DFT results

formula & symmetry & method & permittivity at 633 nm (ε1) & permittivity at 633 nm (ε2) \\
\hline
LaRh4Bi & F-43m & r2SCAN & -12 & 27 \\
hexagonal Tc$_{3}$Pt & No. 194 & r2SCAN & 16 & 45 \\
tetragonal LaNiCN & No. 129 & r2SCAN & 5.2 & 5.2 \\
Ba2MgAg6Ga & R-3m & r2SCAN & -12 & 12 \\